ThSbTe (P4/nmm)
functional: DFT (r2SCAN)
unit cell volume: 181.7 Å³
number of atoms in the cell: 6

B6P3AsSb2 (P3m1)
functional: hybrid DFT (HSE06)
volume of the unit cell (Z = 1): 167.4 Å³
volume per atom: 13.95 Å³

RbHf4Zr2TiN8 (R-3m)
functional: DFT (r2SCAN)
volume of the unit cell (hexagonal axes, Z = 3): 599.0 Å³
volume per atom: 12.48 Å³

Mo2S3Te (Imm2)
functional: PBE+D3(BJ)
cell volume V (24 atoms): 458.0 Å³
volume per atom: 19.08 Å³

Co4MgGe (P-6m2)
functional: DFT (PBE)
volume of the unit cell: 73.29 Å³
number of formula units Z: 1

Sr2MgSe3 (Immm)
functional: DFT (PBEsol)
unit-cell volume: 320.8 Å³
number of formula units Z: 2

KInBi2 (I4/mcm)
functional: r²SCAN+rVV10
unit-cell volume: 515.2 Å³
number of formula units Z: 4
volume per atom: 32.20 Å³

Ca2AlNS2 (Cmc21)
functional: DFT (PBEsol)
unit-cell volume: 498.8 Å³
number of formula units Z: 4

Zr4CN (Cmmm)
functional: hybrid DFT (HSE06)
volume of the unit cell (Z = 2): 197.4 Å³

CdIn2S2Se2 (C2)
functional: DFT (r2SCAN)
volume of the unit cell: 389.1 Å³
number of atoms in the cell: 14

Fr2NbSeI4Cl (I4mm)
functional: DFT (PBEsol)
volume of the unit cell (Z = 2): 704.8 Å³

Ca2CrOsO6 (P21/c)
functional: r²SCAN+U
volume of the conventional unit cell (20 atoms): 223.2 Å³

FeB-type MnB (Pnma)
functional: DFT (r2SCAN)
volume of the unit cell: 66.72 Å³
number of atoms in the cell: 8

MgCuAs (P4/nmm)
functional: DFT (r2SCAN)
unit cell volume: 98.28 Å³
number of atoms in the cell: 6
volume per atom: 16.38 Å³

CaSc4Ga5 (Cmcm)
functional: DFT (PBE)
cell volume V (40 atoms): 850.8 Å³

TiVO4(NO3) (P21/m)
functional: r²SCAN+rVV10
volume of the unit cell (Z = 2): 264.4 Å³